Simulation summary

r²SCAN+SOC predicts that BaTi$_{2}$P$_{2}$ (barium titanium phosphide) in I4/mmm has a density of states within about 0.2 eV of the Fermi level of 0.793 states/eV per atom.
r²SCAN predicts that Sr$_{2}$Zn$_{2}$As$_{3}$ (strontium zinc arsenide) in C2/m has a calculated band gap of 0.3 eV.
r²SCAN gives Y$_{2}$TiRh$_{4}$P$_{3}$ (yttrium titanium rhodium phosphide) in P$\bar{4}$m2 an interband ε2 (3 eV) of 16 and an interband ε2 (5 eV) of 8.6.
r²SCAN gives the Ti-Pd-Zn-Al compound TiPdZnAl in F$\bar{4}$3m a shear modulus of 39.6 GPa, a Young's modulus of 109 GPa, a Poisson ratio of 0.38, a density of 6.90 g/cm³, a hydrostatic bulk modulus of 146 GPa and a universal anisotropy index of 7.5.
r²SCAN gives SrPd$_{4}$Si$_{4}$ (strontium palladium silicide) in P4$_{2}$/nmc a mean interband ε2 from 800 to 2500 nm of 31.
r²SCAN gives FeGeNU in P4/nmm a field gradient Vzz (N) of 0.32 ×10²¹ V/m², a field gradient's asymmetry (N) of 0.00, a quadrupole coupling size (N) of 0.157 MHz and a highest NQR line (N) of 0.118 MHz.
HSE predicts that a disordered solid solution of Bi$_{0.5}$Lu$_{0.5}$VO$_{4}$ in I4$_{1}$/amd has a calculated band gap of 4.2 eV.
r²SCAN predicts that the La-Ag-Ga compound LaAg$_{2}$Ga$_{2}$ in P4/nmm has an interband ε2 (3 eV) of 8.5 and an interband ε2 (5 eV) of 7.4.
r²SCAN+U gives Cu$_{2}$NiMn$_{3}$O$_{8}$ (copper nickel manganese oxide) in R$\bar{3}$m (calculated at 600 K) a frequency below which heat is carried in 100 nm grains (50%) of 82 cm-1 and a frequency below which heat is carried in 100 nm grains (90%) of 247 cm-1.
r²SCAN gives As replacing Te (site 1 of 6) in scandium(III) telluride in P$\bar{1}$ (substituted fraction x = 1/24) a lattice constant a of 7.114 Å, a lattice constant b of 7.147 Å, a lattice constant c of 13.82 Å, a mean distance from the doped site to its 4 nearest neighbours of 2.669 Å and a change in volume per atom of -1.389 %.
GGA-PBEsol predicts that Cs$_{6}$OTe$_{2}$ in P$\bar{3}$m1 has a shear modulus (Hill average) of 7.56 GPa, a Young's modulus (Hill average) of 19.31 GPa, an elastic constant C11 of 28.05 GPa, an elastic constant C12 of 8.45 GPa, an elastic constant C13 of 8.48 GPa and an elastic constant C33 of 22.96 GPa.
r²SCAN+rVV10 gives CaSnSb (calcium tin antimonide) in P4/nmm a states at the Fermi level of 0.27 per eV per atom.